| Crystal | Symmetry | Case | Functional | Result |
|---|---|---|---|---|
| ZrSeS2 | Pnma | - | DFT-r2SCAN | density ρ 4.32 g/cm^3; energy above the convex hull of competing phases -3 meV/atom; crystal binding energy relative to isolated atoms 4.90 eV atom⁻¹ |
| Lu3Ni2CuAl3 | P-62m | - | DFT-r2SCAN | density ρ 8.42 g/cm^3; energy above the convex hull of competing phases 19 meV/atom; crystal binding energy relative to isolated atoms 4.68 eV atom⁻¹; density of states at the Fermi energy 0.60 per eV per atom |
| AuSH | Aem2 | - | HSE06 with spin-orbit coupling | αR (VBM, HSE06) 0.12 eV Å; HSE06-calculated overall uniaxial share of spin polarisation at the conduction band edge 93 %; Eg^dir − Eg (HSE06+SOC) 0.14 eV; overall weight of one spin axis in the VB-edge spin texture with the HSE06 hybrid functional 99 %; valley splitting at the valence band maximum (HSE06) 0.000 meV |
| WSTe | R3m | atomically thin sheet, layer number N = 1 | MACE-MPA-0+D3(BJ) (machine-learned potential) | cleavage energy 0.69 J/m2 |